DFT results

r²SCAN with HSE06 band edges predicts that an Al-on-Zr substitution in burpalite (Na2CaZrSi2O7F2) (in the growth limit that most favours this defect) (remark: further charges may be stable) has a formation energy with Fermi level at valence band top (charge 0) of 1.80 eV and a formation energy with Fermi level at valence band top (charge -1) of 3.73 eV. r²SCAN+U predicts that Bi2NiAlO6 in R3 has an energy above hull of 89 meV/atom, a density of 8.47 g/cm³ and a formation energy with spin-orbit coupling of -1.628 eV/atom. HSE06 predicts that RbW3Cl9 in P-3 has an electronic permittivity of 3.79, a refractive index of 1.95, a birefringence of 0.006, a reflectance below the gap of 0.103 and an electronic polarisability of 39.2 Å³ per formula unit. r²SCAN+rVV10 gives Rb2CaCuCl5 in Cmc21 an electron density of states mass of 0.45 m_e, an effective density of conduction states at 300 K of 7.5e+18 per cm³, a distance to the next conduction band of 0.37 eV, a hole mass of 3.5 m_e, a hole density of states mass of 6.3 m_e and an effective density of valence states at 300 K of 3.9e+20 per cm³. PBEsol gives SnSi3Ge4 in R3m a formation energy of 0.1 eV/atom. r²SCAN+U predicts that alpha-MnF4 (300 K) has a lattice thermal conductivity (a) of 3.2 W/(m K), a lattice thermal conductivity (b) of 3.2 W/(m K) and a lattice thermal conductivity (c) of 0.96 W/(m K). HSE06 on a learned potential's paths predicts that Bi migration by the vacancy mechanism in BiAuO3 in Pbcm (charge: 3, path: the easiest) has a migration barrier of 2.24 eV. vdW-DF-cx gives HfPdCuSi2 in I-4m2 a bulk modulus of 169 GPa. PBEsol predicts that LiTlInNbTe4 in I222 (remark: doubtful) has a mean electronic relative permittivity of 15.26 and a long-wavelength refractive index (mean over directions) of 3.907. r2SCAN gives LiIO3 in Pna21 an energy above hull of 0.0 meV/atom, a cohesive energy of 3.27 eV/atom, a density of 4.24 g/cm³ and a formation energy with spin-orbit coupling of -0.985 eV/atom. In experiments on LiIO3 (P63), the density is 4.49 g/cm³ and the formation enthalpy is -120.31 kcal/mol (298 K). r²SCAN+rVV10 gives F-43m ZrCoBi(110) on I-42d CuInS2(110) a work of separation of 1.81 J/m², a shortest distance across of 2.25 Å and an interface dipole of -1.17 eV. r²SCAN+U gives Sr3Mn2RuO9 in P-3m1 a plasma frequency of 2.35 eV, a rms Fermi velocity of 5.23 ×10⁵ m/s, a resistivity times mean free path of 48.9 ×10⁻¹⁶ Ω m², a lowest plasma frequency of 2.32 eV, a highest plasma frequency of 2.41 eV and a resistivity times mean free path along best axis of 45.5 ×10⁻¹⁶ Ω m². r2SCAN predicts that Sr2Au6InAl in C2/m has a states at the Fermi level per eV per atom of its element (Sr 4d) of 0.44, a states at the Fermi level per eV per atom of its element (Au 5d) of 0.095, a states at the Fermi level per eV per atom of its element (In 5s) of 0.058, a states at the Fermi level per eV per atom of its element (In 5p) of 0.83 and a states at the Fermi level per eV per atom of its element (Al 3p) of 0.69. r²SCAN with spin–orbit coupling gives mobile holes (h⁺) in okayamalite (Ca2SiB2O7) (remark: The holes are so heavy that they may hop rather than move in bands, which the calculation assumes) a Seebeck coefficient at 900 K (doping 1e+18 per cm³) of 902 μV/K, a Seebeck coefficient at 900 K (doping 1e+19 per cm³) of 704 μV/K, a Seebeck coefficient at 900 K (doping 1e+20 per cm³) of 506 μV/K and a Seebeck coefficient at 900 K (doping 1e+21 per cm³) of 308 μV/K. HSE06+D3 predicts that AuI in Cmcm has a calculated least direct gap of 3.33 eV, a calculated band gap with spin-orbit coupling of 2.88 eV, a density of 8.58 g/cm³ and an energy above competing phases of 58 meV/atom. Experiment gives AuI (tetragonal, P42/ncm) a density of 8.25 g/cm³. r2SCAN predicts that the (11-20) face of Sc7BCl12 in R3 has a surface energy of 0.2 J/m2. r²SCAN shifted to the HSE06 gap gives Pb2P2S6 in P21/c a refractive index at 589 nm (along b) of 2.83, a refractive index at 589 nm (at 22° from a) of 2.85 and a refractive index at 589 nm (at 12° from c) of 2.90. TASK predicts that Ra3ZnO4 in R-3c has a calculated excess of the least direct gap over the band gap in TASK of 0.00 eV. HSE06+BSE gives SrSbPO6 in P312 a binding energy of the lowest direct exciton of 0.913 eV and a refractive index at 589 nm with excitons of 1.847. r²SCAN+U gives SnWF6 in C2/c a hole mass (along [101]) of 1.9 m_e and a hole mass (along b) of 4.7 m_e. r2SCAN gives MgV2S3 in R-3c a largest atomic moment of 2.30 μB, a magnetisation of 0.00 T and a lead of parallel spins over the best other order of -207 meV per magnetic atom. r²SCAN+rVV10 predicts that C12H10O4PbS2 in C2/c has a volume of 11 Å³/atom. r2SCAN gives SrAg8In3 in R3m a states at the Fermi level of 0.48 per eV per atom. r²SCAN+U+rVV10 gives RbCu2ThCl8 in P-1 a formation energy of -1.6 eV/atom. MS-PBEl gives GaVO4 in I41/amd a hole mass (harmonic mean over directions) of 1.945 m_e and a median energy of the optical transitions of 6.207 eV. r2SCAN gives K3Cr11S18 in C2/m (at 300 K) a median speed (heat carriers along the best direction) of 2.1 km/s and a median lifetime (heat carriers along the best direction) of 5.4 ps. r²SCAN with spin–orbit coupling gives TiV2Se4 in C2/m an orbital moments (spins along b, V) of -0.024 μB. r²SCAN+rVV10 with HSE06 band edges predicts that orthorhombic AlGaN2(010) [wurtzite (10-10)]/zircon GdVO4(110) (remark: 4f levels left out) has a valence offset (film less substrate) of 2.34 eV and a conduction offset (film less substrate) of 2.27 eV. r²SCAN+rVV10 gives Sr2MgCdAs2Te in R3m a volume of 28 Å³/atom. r2SCAN predicts that Pd5Pt4Ga4 in I4/m has an electrons per atom (filled shells, Ga 4p) of 2.1 and a band centre from the Fermi level (filled shells, Ga 4p) of -4.31 eV. r2SCAN predicts that ScPt2 in I41/amd has a shear modulus of 83.0 GPa, a Young's modulus of 217 GPa, a Poisson ratio of 0.31, a density of 14.8 g/cm³, a hydrostatic bulk modulus of 188 GPa and a universal anisotropy index of 0.21. r²SCAN+rVV10 gives Tl4Nb2O7 in P-3m1 a hole mass (in the ab plane) of 0.65 m_e and a hole mass (along c) of 0.90 m_e.